First-principles data

SrCa2PuTe4 (space group No. 10) by HSE06 -> calculated gap of one spin 2.26 eV
Sr2IrO4 (space group I4/mmm) by HSE06 -> calculated gap of one spin 1.37 eV
Tl3Cu2PdBr8 (space group No. 164) by HSE06 -> calculated gap of one spin 1.06 eV
Ni6(P3O10)(P2O7)2 (space group P21/m) by HSE06 -> calculated gap of one spin 6.50 eV
Sr2Ca6Mn8O21 (space group P1) by HSE06 -> calculated gap of one spin 3.57 eV
Sr3GaTi2O9 (space group P-3m1) by HSE06 -> calculated gap of one spin 4.55 eV
CaPd3Rh4O12 (space group No. 204) by HSE06 -> calculated gap of one spin 2.14 eV
Mn2AuSe4 (space group No. 12) by HSE06 -> calculated gap of one spin 1.95 eV
K6HfF12 (space group No. 148) by HSE06 -> calculated gap of one spin 8.89 eV
Ag2Ni2F7 (space group No. 227) by HSE06 -> calculated gap of one spin 4.32 eV
Ag6Mn3Cl14 (space group P3) by HSE06 -> calculated gap of one spin 4.19 eV
MgV6O15 (space group No. 8) by HSE06 -> calculated gap of one spin 3.39 eV
Mn2Pt2O7 (space group No. 227) by HSE06 -> calculated gap of one spin 3.70 eV
Ca2FeO4 (space group No. 139) by HSE06 -> calculated gap of one spin 2.16 eV
NaMnZrS3 (space group No. 63) by HSE06 -> calculated gap of one spin 1.87 eV
Rb2CrI4 (space group I4/mmm) by HSE06 -> calculated gap of one spin 4.56 eV
Tl2Cu3CrF12 (space group No. 12) by HSE06 -> calculated gap of one spin 4.88 eV
Ag3MnS4 (space group I-42m) by HSE06 -> calculated gap of one spin 2.59 eV